CsTiO6I (#149), -3% biaxial strain in the (0001) plane | PBEsol | lowest optical-branch frequency at the BZ center (negative for an imaginary mode): 54.04 cm^-1 | relative permittivity εr (electronic contribution, averaged over directions): 3.605 | static refractive index n(0) averaged over directions: 1.899 | linear birefringence (e-ray index minus o-ray index): -0.357
HfWS2Te2 (P-6m2) | r²SCAN+rVV10 | lowest optical-branch frequency at the BZ center (negative for an imaginary mode): 21.60 cm^-1
Sr2HgO2Br2 (#12) | WC | lowest optical-branch frequency at the BZ center (negative for an imaginary mode): 63.34 cm^-1
Pd3Zn (#221) | r2SCAN | lowest optical-branch frequency at the BZ center (negative for an imaginary mode): 133.2 cm^-1